Calculated properties

r2SCAN+rVV10 with HSE06 band edges run on Fm-3m lanthanum antimonide (100)/R-3m barium hexafluorosilicate (11-20) interface (remark: this method failed a lab check: a barrier's change between two metals on one substrate) finished: n-type Schottky barrier height = 3.26 eV, p-type Schottky barrier height = 7.06 eV
TPSS run on BaSrAg2P2 (space group P-3m1) finished: calculated E_gap = 0.18 eV
DFT (r2SCAN) run on Zr3TaFe4 (space group No. 123) finished: shortest Ta–Fe distance = 2.65 Å, shortest Zr–Fe distance = 2.73 Å
r2SCAN+U and HSE06 run on Rb2NaCoF6 (space group No. 71) finished: strongest infrared line wavenumber = 467 cm^-1, integrated molar absorption coefficient of the strongest IR band = 365 km/mol, total infrared intensity = 1934 km/mol, highest LO frequency of the IR-active modes = 549 cm^-1
DFT (r2SCAN) run on Mg2Pd3Au4 (space group No. 12) finished: formation enthalpy = -0.44 eV/atom
DFT (r2SCAN) run on Cu2Au2In (space group No. 12) finished: crystal density = 13.3 g/cc
r2SCAN+rVV10 run on C4H4O3N2 (space group P-1) finished: effective electron mass at 7° to the [01−1] direction = 1.3 m₀, effective electron mass at 12° to the [111] direction = 3.1 m₀, electron effective mass at 12° from the normal to the bc plane = 11 m₀
hybrid DFT (HSE06) run on KNa2CuO2 (space group No. 139) finished: calculated E_gap = 3.28 eV
DFT (r2SCAN) run on Sr6CaZr(BO3)6 (space group No. 148), absolute temperature 300 K finished: κ_L along a = 1.2 W m⁻¹ K⁻¹, κ_L,b = 1.2 W m⁻¹ K⁻¹, lattice part of the thermal conductivity along c = 1.5 W m⁻¹ K⁻¹
DFT (r2SCAN) run on ScIrCuIn (space group No. 216) finished: partial DOS of Sc 3d states at E_F per eV and Sc atom = 0.64, partial DOS of Ir 5d states at E_F per eV and Ir atom = 0.62, partial DOS of Cu 3d states at E_F per eV and Cu atom = 0.14, partial DOS of In 5s states at E_F per eV and In atom = 0.061, partial DOS of In 5p states at E_F per eV and In atom = 0.50
DFT (r2SCAN) run on tetragonal TmAgTe2 finished: modulus of elasticity in shear = 24 GPa, E = 61 GPa
DFT (r2SCAN) run on Sc4RhAl12 (space group No. 229) finished: modulus of elasticity in shear = 68.1 GPa, E = 166 GPa, Poisson's coefficient ν = 0.22, crystal density = 3.45 g/cc, K = 99.2 GPa, Ranganathan–Ostoja-Starzewski anisotropy index = 0.00
DFT (r2SCAN) run on CoSnGe (space group No. 216) finished: modulus of elasticity in shear = 35 GPa, E = 97 GPa
r2SCAN+rVV10 run on FrUZrTe5 (space group Pmma) finished: N(E_F) = 0.32 per eV per atom
r2SCAN+rVV10 run on a-B-Si-N (24 at.% Si and 21 at.% N, balance B, ρ = 2.446 g/cm³) (remark: a learned potential made the glass; the alloy has partly unmixed; this method failed its lab check; its conductivities tend to be low) finished: thermal conductivity (Allen-Feldman, 600 K) = 1.30 W m⁻¹ K⁻¹
DFT (r2SCAN) run on Ba2MgSe2I2 (space group I4/mmm) finished: average electron effective mass = 0.46 m₀
PET-OMat-S (machine-learned potential) run on ordered Sn0.125Si0.875 (space group No. 8), +1.6% biaxial (001) strain at constant perpendicular cell length finished: lowest optical-branch frequency at the BZ center (negative for an imaginary mode) = 76.40 cm^-1
DFT (PBEsol) run on ZnHfN2 (space group No. 122) finished: transverse wave speed c_T in a polycrystalline solid = 2.359 km/s, Debye temperature from elastic constants = 333.7 K
DFT (r2SCAN) run on WRe3 (space group P42/mmc), (112) surface finished: work function = 4.69 eV
DFT (r2SCAN) run on ScCr2Co (space group No. 74) finished: crystal density = 6.02 g/cc, energy above the convex hull of competing phases = 50 meV/atom, cohesive energy per atom = 4.03 eV/atom, DOS at the Fermi level = 0.27 per eV per atom
DFT (PBEsol) run on Mg4Au3Ga (space group No. 166) finished: lowest optical-branch frequency at the BZ center (negative for an imaginary mode) = 44.77 cm^-1
DFT (r2SCAN) run on Ti8CoAg3 (space group P4/mmm) finished: shortest Ti–Co distance = 2.58 Å, minimum Ti–Ti interatomic distance = 2.79 Å, shortest Ti–Ag distance = 2.91 Å
r2SCAN with HSE06 band edges run on gallium nitride (0001)/yttrium dicarbide interface (remark: this method failed its lab check) finished: n-type Schottky barrier height = 0.42 eV, p-type Schottky barrier height = 2.74 eV
r2SCAN+rVV10 run on Ac4N2Te2Se (space group No. 12) finished: volume per atom = 30.0 Å³/atom
hybrid DFT (HSE06) run on CoPtNi2 (space group No. 123) (remark: doubtful: it relaxed to a cell whose proportions differ from the given one's by over 8%) finished: lowest optical-branch frequency at the BZ center (negative for an imaginary mode) = 138.6 cm^-1
r2SCAN+rVV10 run on BaCd2Cl6 (space group No. 162) finished: crystal density = 3.65 g/cc, energy above the convex hull of competing phases = 42 meV/atom, cohesive energy per atom = 3.34 eV/atom
DFT (r2SCAN) run on In3Se2 (space group No. 166) finished: RMS Fermi speed = 0.77 ×10⁶ m/s, Allen–Dynes logarithmically averaged phonon energy = 9.2 meV, Allen–Dynes root-mean-square phonon frequency ω_2 = 11 meV, electron-phonon coupling constant λ times mean square phonon energy = 59 meV², median phonon energy weighted by α²F(ω)/ω = 9.7 meV, high-energy cut-off of the phonon spectrum = 18 meV
hybrid DFT (HSE06) run on Ba(NO3)Cl (space group No. 62), (001)-oriented surface, outermost layer O, subsurface N, from the bulk band edges finished: surface electron affinity (EA) = 2.87 eV
DFT (r2SCAN) run on MnAu6In (space group No. 12) finished: stiffness coefficient c46 = -0.7 GPa
DFT (PBEsol) run on LuO2 (space group No. 12), (010)-oriented surface, thickness t = 3.6 Å finished: surface energy = 1.33 J/m²
DFT (r2SCAN) run on GaSiO3 (space group P-31m), at 600 K finished: median phonon mean free path for heat conduction = 100 nm, median speed of heat-carrying phonons = 4.4 km/s, κ-weighted median phonon relaxation time = 19 ps
DFT (r2SCAN) run on Y3ScO6 (space group Cmc21) finished: E_hull = 66 meV/atom, cohesive energy per atom = 7.15 eV/atom, crystal density = 5.02 g/cc